Computed values

We ran DFT-r2SCAN on RuZnSn4 (I4/mcm) and found that its mean interband ε2 from 800 to 2500 nm is 26.

When NbTe$_{3}$ (Cmcm, no. 63) is calculated with r2SCAN+rVV10, the mean interband ε2 from 800 to 2500 nm is 15.

We ran DFT-r2SCAN on Ag$_{4}$Au$_{3}$Zn (C2/m, no. 12) and found that its mean interband ε2 from 800 to 2500 nm is 26.

We ran DFT-r2SCAN on Sc$_{3}$MgPd$_{12}$ (P4/mmm, no. 123) and found that its mean interband ε2 from 800 to 2500 nm is 17.